RaPb4WO8 in P-4n2
functional: r2SCAN meta-GGA
magnetic moment: 0.00 μB per formula unit

Sn2Sb2Te5 in No. 164
functional: r2SCAN meta-GGA
magnetic moment: 0.00 μB per formula unit

Fe6PtNi in P-6m2
functional: DFT (PBEsol)
remark: another spin order may be lower
magnetic moment: 6.14 μB per formula unit

Mn2Au5Si in Pbam
functional: r2SCAN meta-GGA
remark: another spin order may be lower
magnetic moment: 9.06 μB per formula unit

Cs3GaF6 in No. 225
functional: DFT (PBE)
magnetic moment: 0.00 μB per formula unit

VMoO2 in No. 7
functional: r2SCAN+U
magnetic moment: 0.00 μB per formula unit

Ga3Te2 in No. 156
functional: r2SCAN+rVV10
magnetic moment: 0.00 μB per formula unit

TlTiF4 in No. 123
functional: r2SCAN meta-GGA
magnetic moment: 0.00 μB per formula unit

LiBiOBr2 in No. 129
functional: rev-vdW-DF2
magnetic moment: 0.00 μB per formula unit

Hg4SF6 in No. 227
functional: r2SCAN meta-GGA
magnetic moment: 0.00 μB per formula unit

Ba2CoB6O12 in No. 148
functional: r2SCAN meta-GGA
magnetic moment: 3.00 μB per formula unit

MgZnGaS3Cl in P21/c
functional: HSE06 hybrid DFT
magnetic moment: 0.00 μB per formula unit

V2S2SeTe in No. 156
functional: DFT-LDA
remark: another spin order may be lower
magnetic moment: 0.66 μB per formula unit

CeMnSe3 in No. 11
functional: r2SCAN meta-GGA
magnetic moment: 5.0 μB per formula unit

Li2Ba in P63/mmc
functional: r2SCAN meta-GGA
magnetic moment: 0.00 μB per formula unit

β-Hg(IO3)2
functional: r2SCAN+rVV10
magnetic moment: 0.00 μB per formula unit

MnMgC2O6 in No. 148
functional: rMGGAC
remark: other calculations of this phase find no net moment
magnetic moment: 5.0 μB per formula unit

TaH in No. 152
functional: DFT (PBEsol)
magnetic moment: 0.00 μB per formula unit

CoSbSe2S in No. 62
functional: r2SCAN+rVV10
magnetic moment: 0.00 μB per formula unit

Li3Nb16O32 in No. 2
functional: r2SCAN meta-GGA
magnetic moment: 0.00 μB per formula unit

CrIr3 in No. 194
functional: PBEsol+SOC
magnetic moment: 0.64 μB per formula unit

La2ScGa3 in No. 194
functional: r2SCAN meta-GGA
magnetic moment: 0.00 μB per formula unit

InBr3 in No. 194
functional: HSE06+D3
magnetic moment: 0.00 μB per formula unit

TiVO4 in No. 19
functional: r2SCAN+U
magnetic moment: 1.00 μB per formula unit